Computed values

compound; symmetry; functional; bulk modulus K [GPa]
MoRuB; Pnma, #62; r2SCAN; 305